Ti$_{4}$PdZn [P4/mmm] by r2SCAN meta-GGA → unit-cell volume (6 atoms) 95.88 Å³, volume per atom 15.98 Å³
NiHf$_{2}$N$_{2}$ [I4/mmm] by r2SCAN meta-GGA → unit-cell volume (Z = 2) 116.8 Å³
Cs2BrClF2 [R-3m] by r2SCAN meta-GGA → unit-cell volume (hexagonal axes) 630.2 Å³, number of formula units Z 3, volume per atom 35.01 Å³
SiF$_{4}$ [I$\bar{4}$3m] by vdW-DF-cx → unit-cell volume 162.1 Å³, number of atoms in the cell 10, volume per atom 16.21 Å³
Ir$_{2}$SbAsTe$_{2}$ [Pm] by mBEEF → unit-cell volume (Z = 1) 127.2 Å³, volume per atom 21.20 Å³
Hg$_{7}$S$_{2}$Te$_{5}$ [R3m] by PET-OMAD-S (machine-learned potential) → unit-cell volume (hexagonal axes) 1340 Å³, number of formula units Z 3
W$_{2}$TeO$_{9}$ [P$\bar{3}$m1] by MACE-MPA-0 (machine-learned potential) → unit-cell volume 170.5 Å³, number of formula units Z 1
Sc$_{6}$Ag$_{5}$In [Cmmm] by r2SCAN meta-GGA → unit-cell volume (Z = 2) 488.9 Å³